Calculated properties

formula & space group & method & result \\
\hline
BaSe2S & P-421m & HSE06 & cell volume (8 atoms) 224.1 Å³ \\
orthorhombic Mo$_{2}$C & - & BEEF-vdW & cell volume 150.6 Å³; number of atoms in the cell 12 \\
Rh$_{3}$Ru & Pmmm & PBEsol & cell volume 53.79 Å³; number of formula units Z 1 \\
Zn2SeTe & Pmc21 & MACE-MPA-0 (machine-learned potential) & cell volume 213.3 Å³; number of atoms in the cell 8; volume per atom 26.67 Å³ \\
Be2CrF6 & I4/m & r2SCAN+U & cell volume (36 atoms) 519.5 Å³; volume per atom 14.43 Å³ \\
CoPtO$_{2}$ & R$\bar{3}$m & r2SCAN+SOC & cell volume (hexagonal axes, Z = 3) 122.8 Å³; volume per atom 10.23 Å³ \\
NbTaLi$_{2}$O$_{6}$ & Pmm2 & MACE-MPA-0 (machine-learned potential) & cell volume 130.0 Å³; number of atoms in the cell 10 \\
VCuRb$_{2}$O$_{4}$ & Pnma & r²SCAN & cell volume 589.4 Å³; number of formula units Z 4 \\
Sn$_{3}$Ni$_{12}$W & P4/mmm & r²SCAN & cell volume (Z = 1) 197.1 Å³; volume per atom 12.32 Å³ \\
TiNd$_{2}$N$_{2}$S$_{2}$ & Fmm2 & r²SCAN & cell volume 475.7 Å³; number of atoms in the cell 28 \\
tetragonal V$_{5}$Si$_{3}$ & - & RPBE & cell volume 425.6 Å³; number of formula units Z 4 \\
SnGe$_{5}$ & P3m1 & LDA & cell volume (6 atoms) 142.0 Å³; volume per atom 23.67 Å³ \\